{"compound": "K2PbThS4", "space_group": "P2/m", "method": "r²SCAN+rVV10", "energy above hull [meV/atom]": 4, "cohesive energy [eV/atom]": 4.60, "density [g/cm³]": 4.77, "formation energy with spin-orbit coupling [eV/atom]": -1.620}
{"compound": "Gd2RuSi2", "space_group": "C2/m", "method": "DFT-r2SCAN", "magnetic moment [μB per atom]": 0.00}
{"compound": "Ti2SrCa2O7", "space_group": "I4/mmm", "method": "HSE06+BSE", "binding energy of the lowest direct exciton [eV]": 0.463, "energy of the lowest bright exciton [eV]": 3.289, "refractive index at 589 nm with excitons": 2.308}
{"compound": "PtPdNi2V", "space_group": "P2_1/m", "method": "DFT-r2SCAN", "states at the Fermi level [per eV per atom]": 0.71}
{"compound": "AlVZr(001) slab", "space_group": "Imma", "system": "outermost layer 2 V, subsurface Zr and, on the other side, outermost layer Zr, subsurface 2 Al", "method": "DFT-r2SCAN", "mean surface energy [J/m²]": 2.11, "mean tensile surface stress averaged over directions [N/m]": 0.9}
{"compound": "ZnPtNi", "space_group": "C2/m", "method": "DFT-r2SCAN", "nearest neighbours (Pt–Zn) [Å]": 2.56, "nearest neighbours (Ni–Zn) [Å]": 2.60, "nearest neighbours (Ni–Ni) [Å]": 2.61}
{"compound": "Ba3Y4Te8", "space_group": "C2/m", "method": "r²SCAN+rVV10", "mean Bader charge (Ba) [e]": 1.31, "mean Bader charge (Y) [e]": 1.80, "mean Bader charge (Te) [e]": -1.39}
{"compound": "C49 hafnium disilicide", "space_group": "Cmcm", "method": "PBEsol + spin-orbit coupling", "superconducting temperature at other mu star (0.10) [K]": 0.00, "superconducting temperature at other mu star (0.16) [K]": 0.00}
{"compound": "Ga2Zn3Rh2", "space_group": "C2/m", "method": "DFT-r2SCAN", "unscreened plasma energy of free electrons [eV]": 4.37, "least unscreened plasma energy over polarisations [eV]": 3.31, "lowest plasmon [eV]": 15.91, "sunlight absorbed by an opaque piece [%]": 47, "daylight through a 10 nm film [%]": 27, "width of hyperbolic range [eV]": 0.00}
{"compound": "AlAu4", "space_group": "P2_13", "system": "Al 2p core-level photoemission, reference: aluminium, in space group 225", "method": "DFT-r2SCAN", "binding energy from the Fermi level [eV]": 73.35, "binding energy shift [eV]": 0.65, "initial state part of the shift [eV]": 0.45, "screening part of the shift [eV]": 0.21}
{"compound": "GaZn2AuSr", "space_group": "I4mm", "method": "DFT-r2SCAN", "shear modulus [GPa]": 23.6, "Young's modulus [GPa]": 63.3, "Poisson ratio": 0.34, "density [g/cm³]": 7.78, "hydrostatic bulk modulus [GPa]": 67.7, "universal anisotropy index": 1.1}
{"compound": "Os2EuP2", "space_group": "I4/mmm", "method": "r²SCAN+U", "mean spins with what they induce (Eu) [μB]": 6.97}
{"compound": "stannite Cu2ZnSiTe4", "space_group": "I-42m", "system": "Si on Zn's site", "method": "DFT-HSE06", "zero phonon line (electron capture at charge +1) [eV]": 0.69, "relaxation energy (electron capture at charge +1) [eV]": 0.31, "emission peak if radiative (electron capture at charge +1) [eV]": 0.38, "emission width at 300 K (electron capture at charge +1) [eV]": 0.31}
{"compound": "hexagonal niobium diboride", "system": "strained +2.25% in shear between [1-100] and [11-20]", "method": "mBEEF", "density of states within about 0.2 eV of the Fermi level [states/eV per atom]": 0.338, "mean Fermi velocity [10⁵ m/s]": 8.381, "energy relative to the unstrained cell [meV/atom]": 3.797, "shear stress [GPa]": 5.888}
{"compound": "interface between PdAs2 and diamond(001)", "method": "DFT-r2SCAN", "interface energy [J/m²]": 4.15}
{"compound": "V3TiGaSe8", "space_group": "R3m", "method": "DFT-r2SCAN", "Curie temperature [K]": 91, "mean field temperature [K]": 816, "Curie Weiss temperature [K]": 816, "magnon bandwidth [meV]": 316}